We ran HSE06 + spin-orbit coupling on alpha-gold monoselenide [#12] and found that its undoped carriers of each sign (300 K) is 1.9e+20 per cm³, its undoped carriers of each sign (600 K) is 2e+20 per cm³ and its undoped carriers of each sign (900 K) is 2.3e+20 per cm³. When AsCuO$_{4}$Tl$_{2}$ [#4] is calculated with r²SCAN, the elastic constant (C44) is 13.6 GPa, the elastic constant (C55) is 9.4 GPa, the elastic constant (C66) is 13.9 GPa, the elastic constant (C15) is 5.7 GPa, the elastic constant (C25) is -0.4 GPa and the elastic constant (C35) is 4.8 GPa. When a film of tetragonal Pt$_{3}$Ge(211) on cubic MgO(100) is calculated with r2SCAN+rVV10 with HSE06 band edges (remark: this method failed a lab check: a barrier's change between two metals on one substrate), the electron barrier is 3.85 eV and the hole barrier is 2.84 eV. When Co–Fe–B glass (66 at.% Co, 20 at.% Fe and 14 at.% B) is calculated with r²SCAN (remark: a learned potential made the glass), the harmonic heat capacity (100 K) is 0.230 J/(g K), the harmonic heat capacity (150 K) is 0.321 J/(g K), the harmonic heat capacity (200 K) is 0.373 J/(g K), the harmonic heat capacity (250 K) is 0.405 J/(g K), the harmonic heat capacity (300 K) is 0.425 J/(g K) and the harmonic heat capacity (400 K) is 0.448 J/(g K). When KAg(NO3)F [P212121] is calculated with r²SCAN, the net magnetic moment is 0.00 μB/atom. When BeS$_{3}$SeZn$_{3}$ [#160] is calculated with mBJ, the mean electron effective mass is 0.34 m_e. We ran r2SCAN+rVV10 on Sn–Se glass (6 at.% Sn and 94 at.% Se) (remark: a learned potential made the glass; this method failed its lab check; its conductivities tend to be low) and found that its Allen-Feldman thermal conductivity (100 K) is 0.119 W/(m K), its Allen-Feldman thermal conductivity (150 K) is 0.124 W/(m K), its Allen-Feldman thermal conductivity (200 K) is 0.126 W/(m K), its Allen-Feldman thermal conductivity (250 K) is 0.127 W/(m K), its Allen-Feldman thermal conductivity (400 K) is 0.128 W/(m K) and its Allen-Feldman thermal conductivity (500 K) is 0.129 W/(m K). We ran HSE on Ba$_{3}$Ga$_{2}$N$_{4}$ [#52] and found that its calculated least direct gap is 2.79 eV and its calculated band gap with spin-orbit coupling is 2.67 eV. We ran r2SCAN+rVV10 on MgCdZn2Te4 [I-42m] and found that its density is 5.22 g/cm³, its energy above competing phases is 17 meV/atom and its cohesive energy is 2.70 eV/atom. When La3FeO7 [Cmcm] is calculated with r2SCAN+U, the resistivity times mean free path along worst axis is 167 ×10⁻¹⁶ Ω m² and the spin polarisation of current is 48 %. We ran r²SCAN on Ag$_{5}$Sr [#191] and found that its plasma frequency is 6.47 eV, its rms Fermi velocity is 9.84 ×10⁵ m/s, its resistivity times mean free path is 12.1 ×10⁻¹⁶ Ω m², its lowest plasma frequency is 5.54 eV, its highest plasma frequency is 8.03 eV and its resistivity times mean free path along best axis is 8.45 ×10⁻¹⁶ Ω m². We ran r²SCAN on AuO$_{8}$RbS$_{2}$ [#2] and found that its electron density of states mass is 18 m_e, its effective density of conduction states at 300 K is 1.9e+21 per cm³, its distance to the next conduction band is 3.20 eV, its hole mass is 3.5 m_e, its hole density of states mass is 4.1 m_e and its effective density of valence states at 300 K is 2.1e+20 per cm³. We ran r²SCAN on B$_{4}$HfMg [#71] and found that its volume is 9.8 Å³/atom. We ran DFT-LDA on the (110) surface of Cu7Al3 [C2/m] (14.3 Å film) (remark: doubtful: it includes the strain energy of another functional's geometry) and found that its surface energy is 1.93 J/m2. We ran r2SCAN with HSE06 band edges on Be on the Ge site ($\mathrm{Be_{Ge}}$) in BeGe$_{2}$N$_{4}$Zn [#82] (Wyckoff site 2b, x = 0, y = 0, z = 0.5, at equilibrium with the host's decomposition phases) and found that its formation energy with Fermi level at valence band top (charge -1) is 4.65 eV and its formation energy with Fermi level at valence band top (charge -2) is 6.29 eV. We ran r2SCAN+rVV10 on ordered Ge$_{0.5}$Si$_{0.5}$F$_{3}$ [#69] and found that its electron mass within layers is 1.9 m_e, its electron density of states mass is 5.1 m_e, its effective density of conduction states at 300 K is 2.9e+20 per cm³, its distance to the next conduction band is 1.63 eV, its hole mass is 1.6 m_e and its hole mass within layers is 1.1 m_e. We ran HSE on AuInNiPd [#47] and found that its density of states within about 0.2 eV of the Fermi level is 0.174 states/eV per atom, its shear modulus (Hill average) is 60.88 GPa, its Young's modulus (Hill average) is 161.2 GPa, its Poisson's ratio (Hill average) is 0.324, its longitudinal speed of sound in a polycrystal is 4.285 km/s and its transverse speed of sound in a polycrystal is 2.189 km/s. When a statistically disordered mixed crystal of BaMg$_{1.5}$Ag$_{0.5}$Ge$_{2}$ [#139] is calculated with r²SCAN, the mixing energy is -6.3 meV/atom, the interaction parameter is -0.084 eV per shared site, the density is 5.11 g/cm³ and the volume above Vegard's law is -0.2 %. We ran r2SCAN+rVV10 on Br$_{6}$CuInNa [#5] and found that its formation energy is -0.94 eV/atom. We ran r²SCAN on B2 RhSc and found that its phonon-limited resistivity at 300 K is 3.7 μΩ cm. We ran r2SCAN+rVV10 on tetragonal TiAl$_{3}$(112)/SiO$_{2}$(100) (I$\bar{4}$2d), fit 2 and found that its shortest distance across is 1.90 Å. We ran r2SCAN and r2SCAN+rVV10 on Ag3InTiSe4 [P-43m] and found that its highest polar longitudinal frequency is 313 cm-1. We ran r2SCAN with HSE06 band edges on an As interstitial ($\mathrm{As_{i}}$) in lanthanum orthoarsenate (LaAsO$_{4}$) [#88] and found that its transition level above valence band (+1/-1) is 3.83 eV, its transition level below conduction band (+1/-1) is 2.44 eV, its transition level above valence band (-1/-3) is 4.56 eV and its transition level below conduction band (-1/-3) is 1.72 eV. We ran HSE on LaO$_{2}$ [#2] and found that its sizes of the largest moments within atomic spheres (O) is 0.31 μB. We ran HSE06 + spin-orbit coupling on electron carriers in Ba$_{5}$Hf$_{4}$S$_{13}$ [#139] and found that its Seebeck coefficient at 300 K (doping 1e+18 per cm³) is -415 μV/K, its Seebeck coefficient at 300 K (doping 1e+19 per cm³) is -218 μV/K and its Seebeck coefficient at 300 K (doping 1e+20 per cm³) is -56 μV/K. When As$_{2}$HgO$_{8}$Ti [#12] is calculated with HSE, the calculated band gap is 4.13 eV. When δ′-Ti2N [I41/amd] (at 600 K) is calculated with r²SCAN (remark: metallic, and in good metals electrons carry most of the heat; by r2SCAN, their part is 19 W/(m K) at 300 K; the lattice part leaves out scattering by electrons, so may be too high), the lattice thermal conductivity is 23 W/(m K), the isotopically pure lattice thermal conductivity is 24 W/(m K), the lattice thermal conductivity in 100 nm grains is 14 W/(m K), the lattice thermal diffusivity is 7.5 mm²/s, the isochoric heat capacity is 3.05 MJ/(m³ K) and the heat capacity weighted anharmonic linewidth percent of frequency is 1.0. We ran r²SCAN on BaRhZn2 [R3m] and found that its mean Bader basin volume (Ba) is 30.5 Å³, its mean Bader basin volume (Rh) is 25.8 Å³ and its mean Bader basin volume (Zn) is 19.1 Å³. We ran HSE on an O interstitial ($\mathrm{O_{i}}$) in aluminum-nitrogen-oxygen glass (42.9 at.% Al, 14.3 at.% N and 42.9 at.% O) (mean value for the sites sampled) (remark: this method failed its lab check in oxides; a learned potential made the glass) and found that its transition level above valence band (+1/0) is 1.57 eV, its transition level below conduction band (+1/0) is 3.00 eV, its transition level above valence band (0/-1) is 2.29 eV, its transition level below conduction band (0/-1) is 2.28 eV, its transition level above valence band (+1/-1) is 1.93 eV and its transition level below conduction band (+1/-1) is 2.64 eV. When p-type transport in HNaO$_{4}$SiZn [#19] is calculated with HSE06 + spin-orbit coupling, the Seebeck coefficient at 300 K (doping 1e+18 per cm³) is 704 μV/K, the Seebeck coefficient at 300 K (doping 1e+19 per cm³) is 506 μV/K, the Seebeck coefficient at 300 K (doping 1e+20 per cm³) is 314 μV/K and the Seebeck coefficient at 300 K (doping 1e+21 per cm³) is 143 μV/K. When CeSeCl [P4/nmm] is calculated with PBEsol+U, the net magnetic moment is 0.33 μB/atom. We ran r2SCAN+rVV10 on Cs2Sn3I8 [C2/m] and found that its energy above hull is 58 meV/atom, its cohesive energy is 2.70 eV/atom, its density is 4.24 g/cm³ and its formation energy with spin-orbit coupling is -0.868 eV/atom.